DFT results

Formula & Space group & Case & Method & Unrelaxed formation energy [eV] & Change of net moment [μB] \\
\hline
trinickel phosphide & Pnma & neutral point defect Va_P, P-rich limit & DFT-r2SCAN & 3.57 & 0.0 \\
BaMo₃Te₃ & P6₃/m & neutral point defect Va_Mo, Mo-rich limit & r²SCAN+rVV10 & 0.77 & 0.0 \\
Bi2Ir2O7 & Fd-3m & neutral O vacancy, site 8a at 0.12 0.12 0.12, O-rich & DFT-r2SCAN & 2.79 & 0.0 \\
mullite-type Al₅O₆(BO₃) & - & neutral point defect Va_Al, Wyckoff 4a, (x, y, z) = (0, 0.06, 0.0), Al-rich chemical potentials & DFT-r2SCAN & 14.57 & 1 \\